Q: What does r²SCAN give for Al2VTi (P4/mmm, tetragonal)?
A: The density of electronic states at εF is 0.46 per eV per atom.

Task: estimate the r²SCAN result for Fe2MnScC (P4/mmm, tetragonal).
Answer: magnetisation μ0M 1.33 T and spin polarization at the Fermi level -8 %

Q: What does r²SCAN give for Al2Ga2GeO8 (C2/m, monoclinic)?
A: The elastic stiffness constant C11 is 230 GPa, the elastic stiffness constant C12 is 122 GPa, the elastic stiffness constant C13 is 131 GPa, the elastic stiffness constant C22 is 407 GPa, the elastic stiffness constant C23 is 105 GPa and the elastic stiffness constant C33 is 365 GPa.

Task: estimate the r²SCAN+SOC result for holes in hexagonal trisodium bismuthide (P63/mmc, hexagonal) (remark: The undoped crystal's own electrons and holes change the coefficient by 10 μV/K or more up to 10¹⁹ per cm³ at 300 K, up to 10²⁰ at 600 K and up to 10²⁰ at 900 K, and the second set's often at heavier doping and lower temperature too. Those values, of which some even have their sign reversed, hang on the gap, and on giving electrons and holes the same relaxation time. r2SCAN can close a real gap).
Answer: S at carrier concentration 1e+18 cm⁻³ and T = 300 K -6 uV/K, S at carrier concentration 1e+19 cm⁻³ and T = 300 K 148 uV/K, S at carrier concentration 1e+20 cm⁻³ and T = 300 K 96 uV/K and S at carrier concentration 1e+21 cm⁻³ and T = 300 K 43 uV/K

Q: What does r²SCAN+rVV10 give for MnLuCsSe3 (Cmcm, orthorhombic)?
A: The dNN(Mn–Se) is 2.47 angstrom, the dNN(Lu–Se) is 2.82 angstrom and the dNN(Cs–Se) is 3.60 angstrom.

Task: estimate the r²SCAN with HSE06 band edges result for Fe_Si in coesite (silicon(IV) oxide) (site (0.22, 0.41, 0.46), multiplicity 8, Wyckoff letter f).
Answer: PL FWHM (300 K, electron capture, initial charge 0) 0.83 eV

Q: What does r²SCAN give for K2YHfS4 (P2/m)?
A: The ΔEf is -1.91 eV/atom.

Q: What does r²SCAN+rVV10 give for the rhombohedral NdAlO3(10-14)/tetragonal Si3Ge(112) [diamond structure (110)] interface?
A: The ideal work of separation (W_sep) is 1.87 J/m2, the shortest nearest-neighbor distance across the interface is 1.75 angstrom and the potential step due to the interface dipole is -1.72 eV.

Task: estimate the HSE result for ordered Ta0.25Nb0.75C (Pm-3m, cubic).
Answer: ΔEf -0.71 eV/atom

Task: estimate the r²SCAN result for ScMgAu6 (C2/m).
Answer: average volume of scandium atoms by Bader partitioning 10.2 Å3, average volume of magnesium atoms by Bader partitioning 5.7 Å3 and average volume of gold atoms by Bader partitioning 20.9 Å3

Task: estimate the GGA-PBEsol result for the In2ZnPd8(110) surface (C2/m, monoclinic) (thickness t = 11.7 Å).
Answer: work function φ 4.58 eV

In experiments on PbSe (phase not stated), the band gap is 0.26 eV (298 K, direct, at L, optical absorption). In experiments on PbSe (rocksalt, Fm-3m), the smallest direct gap is 0.29 eV (300 K).
Task: estimate the HSE result for PbSe (Cm).
Answer: calculated smallest direct band-gap energy Eg,dir 1.44 eV, calculated Eg^SOC 0.93 eV and calculated spin-orbit-corrected direct band-gap energy 0.96 eV

Task: estimate the r²SCAN result for Hf3Pd4Bi2Sb2 (I-42m) (at 300 K).
Answer: lattice thermal conductivity along the a axis 6.0 W m-1 K-1, lattice thermal conductivity κl in the b direction 6.0 W m-1 K-1 and κ_lat (c axis) 5.7 W m-1 K-1

Task: estimate the r²SCAN result for Co5Ge3 (P63/mcm, hexagonal).
Answer: average DOS within approximately ±0.4 eV of the Fermi level 0.653 states/eV per atom, spin polarisation near the Fermi level -50.74 % and maximum local spin moment 1.284 Bohr magnetons

Task: estimate the r²SCAN result for SnCs2Ge3O9 (P63/m, hexagonal).
Answer: ΔEf -1.94 eV/atom

Q: What does r²SCAN give for WOs3K2O12 (Cm, monoclinic)?
A: The dNN(W–O) is 1.82 angstrom, the dNN(Os–O) is 1.87 angstrom and the dNN(K–O) is 2.79 angstrom.

Task: estimate the r²SCAN result for Ta2ZrGe3 (P-1, triclinic) (spin-unpolarized).
Answer: calculated energy gap 0.00 eV

Q: What does r²SCAN give for neutral Hf_Ti (next to 1 Hf, 6 In and 5 Ti) in In3Ti4Hf2 (C2/m, monoclinic) (27-atom supercell)?
A: The average DOS within approximately ±0.4 eV of the Fermi level is 0.857 states/eV per atom.

Q: What does r²SCAN give for Cr22Cd7S40 (C2, monoclinic)?
A: The bulk modulus K is 81 GPa.

Q: What does r²SCAN give for Bi2Ge3O9 (P63/m, hexagonal) (calculated at 300 K)?
A: The cubic-to-harmonic force ratio in percent at classical thermal displacements is 15.

Q: What does r²SCAN give for NiCoFe6 (R-3m, rhombohedral)?
A: The plasma energy ħω_p is 5.83 eV, the RMS Fermi velocity is 8.18 ×10⁵ m/s, the ρ0λ product is 13.6 ×10⁻¹⁶ Ω m², the lowest plasma frequency ωp is 5.74 eV, the maximum plasma frequency is 6.00 eV and the ρ × λ (best axis) is 12.4 ×10⁻¹⁶ Ω m².

Task: estimate the r²SCAN+U result for LiAgMnCl4 (Imma).
Answer: convex hull distance ΔE_hull 10 meV/atom and mass density 3.30 g/cm³

Q: What does r²SCAN give for ordered K0.5Li1.5NpS3 (C2/m, monoclinic)?
A: The average volume of potassium atoms by Bader partitioning is 21.6 Å3, the average volume of lithium atoms by Bader partitioning is 4.2 Å3, the average volume of neptunium atoms by Bader partitioning is 19.3 Å3 and the average volume of sulfur atoms by Bader partitioning is 35.3 Å3.

Q: What does SevenNet-0 (machine-learned potential) give for RhYbLiSb (F-43m, cubic)?
A: The bulk modulus K is 86 GPa.

Task: estimate the r²SCAN result for In2Pt8Mg (Immm, orthorhombic).
Answer: CIELAB lightness L* 82, a* 1, CIELAB b* (+ yellow, − blue) 4 and metric chroma C*ab 4

Task: estimate the r²SCAN result for BiSc4As2 (Cmcm, orthorhombic).
Answer: plasma energy ħω_p 2.22 eV, RMS Fermi velocity 2.61 ×10⁵ m/s, ρ0λ product 27.5 ×10⁻¹⁶ Ω m², lowest plasma frequency ωp 1.21 eV, maximum plasma frequency 2.66 eV and ρ × λ (best axis) 19.0 ×10⁻¹⁶ Ω m²

Task: estimate the r²SCAN result for Zn3Ni12V (P4/mmm, tetragonal).
Answer: m(V) -0.27 Bohr magnetons

Task: estimate the r²SCAN+D3(BJ)-ATM result for ordered MgS0.5Se0.5 (I-42d, tetragonal).
Answer: relative permittivity εr (electronic contribution, averaged over directions) 4.015, directionally averaged long-wavelength refractive index 2.004 and signed birefringence (nε − nω) 0.001

Q: What does r²SCAN give for CuNi8Sc3 (R3m, rhombohedral)?
A: The main component Vzz of the EFG tensor at Cu is -0.01 ×10²¹ V/m².

Q: What does r²SCAN give for MgY2La (P4/mmm, tetragonal)?
A: The interband ε2 at 3 eV is 8.2 and the interband ε2 at 5 eV is 3.5.

Task: estimate the r²SCAN result for Pb2O(SO4) (dilead oxide sulfate) (C2/m, monoclinic).
Answer: electron Fröhlich coupling constant 3.63, electron-polaron binding energy Eb 136 meV, electron effective mass including polaronic renormalisation 1.4 m_0 and average longitudinal optical (LO) phonon energy 35 meV

Task: estimate the HSE06+SOC result for holes in Ag3GaP2O8 (C2/m, monoclinic).
Answer: peak thermoelectric power factor per relaxation time at 300 K 16 ×10¹⁰ W/(m K² s), peak thermoelectric power factor per relaxation time at 600 K 17 ×10¹⁰ W/(m K² s) and peak thermoelectric power factor per relaxation time at 900 K 14 ×10¹⁰ W/(m K² s)